Computed values

r2SCAN+rVV10 predicts that Mn₂PtS₆(2 0 -1) surface [C2/m] (outermost layer 3 S, subsurface Mn₂Pt) has a calculated band gap energy at the crystal face of 0.79 eV.